Computed values

At the DFT-r2SCAN level, tetragonal Lu2Au2In (P4/mbm, No. 127) shows a Re(ε) at 633 nm of -11 and an imaginary part of the dielectric constant at a wavelength of 633 nm of 19.